Computed values

Calculations on Y2ScAg6 (space group C2/m) with DFT-r2SCAN yield a real part ε1 of the complex permittivity for 633 nm light of -3.0 and an ε″(633 nm) of 11. Calculations on hexagonal CaIn3La5(10-11) surface (space group P-62m, hexagonal) (half a plane of LaIn termination above La and La) with DFT-r2SCAN yield a surface energy per unit area of 0.89 J m⁻².